DFT results

Within r²SCAN, ScAuAl2 in P4/mmm, no. 123 is found to have a N(EF) of 0.34 per eV per atom. Within r²SCAN, Ba3Ga2N4 in C2/c, no. 15 is found to have an avg. Bader charge (Ba) of 1.37 e, an avg. Bader charge (Ga) of 1.42 e and an avg. Bader charge (N) of -1.73 e. Y2In3Ge3 in Pmmm, no. 47 was studied in r²SCAN, where its σ_abs/V for a small spherical nanoparticle in water at λ = 400–700 nm equals 12 μm²/μm³ and its σ_abs/V for a small spherical nanoparticle in water at λ = 700–1350 nm equals 3.1 μm²/μm³. Within GGA-PBEsol, Ni3AgN in Pm-3m, no. 221 is found to have a net magnetic moment μ of 0.00 Bohr magnetons per atom. La4PdCu in P4/mcc, no. 124 was studied in r²SCAN, where its elastic constant C11 equals 64.3 GPa, its elastic constant C12 equals 47.0 GPa, its elastic constant C13 equals 30.6 GPa, its elastic constant C33 equals 53.3 GPa, its elastic constant C44 equals 7.5 GPa and its elastic constant C66 equals 14.4 GPa. Within r²SCAN, Pd6Ga2As in P-62m, no. 189 is found to have a bulk elastic modulus of 162 GPa. orthorhombic ZnSnN2 in Pna2_1, no. 33 was studied in r²SCAN+rVV10, where its volume equals 13.4 Å^3/atom. Within HSE06 with spin–orbit coupling, La2AuP2O in C2/m is found to have an undoped Seebeck coefficient along the third-best conducting direction at 300 K of -224 μV/K, an undoped Seebeck coefficient along the third-best conducting direction at 600 K of -234 μV/K and an undoped Seebeck coefficient along the third-best conducting direction at 900 K of -242 μV/K. Within GW (G₀W₀@r²SCAN), BiSbTe3 in P21/m is found to have a calculated bandgap of 0.86 eV. Within SevenNet-0 (machine-learned potential), Ta2VPd12 in I4/m, no. 87 is found to have a volume of 15.4 Å^3/atom. Cs2UO4 in Cmmm (+3% uniaxial strain along [100]) was studied in GGA-PBEsol, where its calculated min. direct gap equals 2.070 eV. AuRh2S4 in Fd-3m, no. 227 was studied in r²SCAN, where its Re εr at 633 nm wavelength equals 9.0 and its dielectric loss factor ε″ at 633 nm wavelength equals 13. HfFe4Sn in F-43m, no. 216 was studied in r²SCAN, where its Sn 5p electron count per atom (filled states) equals 3.3 and its EF-referenced center of mass of the occupied Sn 5p partial DOS equals -3.70 eV. ordered Cd0.5Zn0.5S in Pna2_1, no. 33 was studied in r²SCAN with spin–orbit coupling, where its ΔSO equals 0.050 eV, its hole-band spin splitting equals 0.00 meV and its spin splitting of the conduction band equals 0.00 meV. Within r²SCAN, RbCO3 in R-3c, no. 167 (-2.4% biaxial strain in the (11-20) plane) is found to have a unit-cell parameter c of 20.60 Å, a volumetric mass density of 2.456 g/cc, an average nearest-neighbor distance of 1.584 Å, a d_min(Rb–first shell) of 2.850 Å, a longest center-to-vertex distance in the Rb coordination polyhedron of 2.908 Å and a strain perpendicular to the (11-20) plane of 2.397 %. Within HSE, Cd3STe2 in P6_3mc, no. 186 (remark: doubtful: it includes the strain energy of another functional's geometry) is found to have a heat of formation of -0.62 eV atom⁻¹. Sr2AlSi3 in Imm2, no. 44 was studied in r²SCAN, where its Fermi-level DOS projected onto Sr 4d orbitals (per eV per Sr atom) equals 0.36, its Fermi-level DOS projected onto Al 3p orbitals (per eV per Al atom) equals 0.34 and its Fermi-level DOS projected onto Si 3p orbitals (per eV per Si atom) equals 0.25. Within a photodiode's simulation (drift-diffusion, with HSE06's gap and carriers and r²SCAN+rVV10's spectrum), K2CeAg2S4 in C2/m (remark: for evenly absorbed light, since the calculation absorbs none) is found to have a photodiode 3 dB bandwidth of 0.099 GHz and a saturation photocurrent per unit area of 14.0 A/cm². Within r²SCAN, Cr2Ni9Ge in P4/mmm is found to have an EFG Vzz (Cr) of 0.23 ×10²¹ V/m², a Cr quadrupolar asymmetry parameter ηQ of 0.00, a Cr quadrupolar coupling magnitude of 0.835 MHz, a highest Cr NQR frequency of 0.417 MHz, an EFG Vzz (Ge) of 0.07 ×10²¹ V/m² and a Ge quadrupolar asymmetry parameter ηQ of 0.00. Within r²SCAN with spin–orbit coupling, electron carriers in Ti3Pt4Sb4 in I-42m, no. 121 (remark: The undoped crystal's own electrons and holes change the coefficient by 10 μV/K or more up to 10¹⁹ per cm³ at 900 K, and the second set's often at heavier doping and lower temperature too. Those values hang on the gap, and on giving electrons and holes the same relaxation time. HSE06 gives these bands a gap of 1.37 eV) is found to have a Seebeck coefficient S at T = 900 K and doping concentration 1e+18 cm⁻³ of -81 μV/K, a Seebeck coefficient S at T = 900 K and doping concentration 1e+19 cm⁻³ of -477 μV/K, a Seebeck coefficient S at T = 900 K and doping concentration 1e+20 cm⁻³ of -341 μV/K and a Seebeck coefficient S at T = 900 K and doping concentration 1e+21 cm⁻³ of -177 μV/K. LaAuOSe in Cmme, no. 67 was studied in HSE, where its electronic contribution to the dielectric constant equals 7.18, its real part of the refractive index equals 2.68, its double refraction equals 0.312, its reflectance R (hν < Eg) equals 0.208 and its electronic polarisability equals 13.3 Å³ per formula unit. Within r²SCAN with HSE06 band edges, the V_{Zn} defect in Zn3Mo2O9 in P2_1/m, no. 11 (site 2e at 0.1 0.25 0.76, in the growth that favours it most) is found to have a formation energy at the VBM for charge state +2 of 2.54 eV, a formation energy at the VBM for charge state +1 of 2.59 eV, a formation energy at the VBM for charge state -1 of 4.79 eV and a formation energy at the VBM for charge state -2 of 6.53 eV. Within r²SCAN, the C_{i} defect in a-Hf–Si–N–O (18.2 at.% Hf, 18.2 at.% Si, 18.2 at.% N and 45.5 at.% O) (mean over sites) (remark: the same calculation in HSE06 failed its lab check in oxides; a learned potential made the glass) is found to have a (3+/2+) defect level above the top of the valence band of -0.20 eV, a (2+/+) defect level above the top of the valence band of 1.79 eV, a (+/0) defect level above the top of the valence band of 1.50 eV, a (0/−) defect level above the top of the valence band of 2.04 eV, a (−/2−) defect level above the top of the valence band of 2.02 eV and a (2−/3−) defect level above the top of the valence band of 3.62 eV. Within r²SCAN with HSE06 band edges, Cl on O's site in Ba3As2P4O16 in C2/c (site 8f at 0.08 0.07 0.07, in the growth that favours it most) (remark: further charges may be stable) is found to have a formation energy at the VBM for charge state +1 of -1.09 eV.